Simulation summary

formula & symmetry & system & method & result \\
\hline
CaB3O5(OH) & Pna21 & (100)-oriented surface, terminated by O over H & r²SCAN & O surface-atom displacement along the outward normal, referenced to the slab center -0.15 angstrom \\
Hf3Si2(100) surface & P4/mbm & terminated by half a layer of Hf over Si & r²SCAN & Hf surface-atom displacement along the outward normal, referenced to the slab center -0.14 angstrom \\
KYO2(10-11) surface & R-3m & terminated by half a layer of K over O & r²SCAN & K surface-atom displacement along the outward normal, referenced to the slab center 0.27 angstrom \\
Ni2RhS4(101) surface & Imma & terminated by half a layer of Ni over Ni and 3 S & r²SCAN & Ni surface-atom displacement along the outward normal, referenced to the slab center -0.29 angstrom \\
vanadium(IV) oxide(001) surface & Pbca & terminated by O over O and V & r²SCAN & O surface-atom displacement along the outward normal, referenced to the slab center 0.30 angstrom \\
Bi3InSn2Se8(20-1) surface & C2/m & terminated by half a layer of Bi over Sn & r2SCAN+rVV10 & Bi surface-atom displacement along the outward normal, referenced to the slab center -0.19 angstrom \\
V2NiRh3 & Cmmm & (110) surface, ending in half a plane of Ni over Rh & r²SCAN & Ni surface-atom displacement along the outward normal, referenced to the slab center -0.27 angstrom \\
SrMo3O6(PO4)2(100) surface & P21/m & terminated by Sr over O & r2SCAN+U & Sr surface-atom displacement along the outward normal, referenced to the slab center -0.54 angstrom \\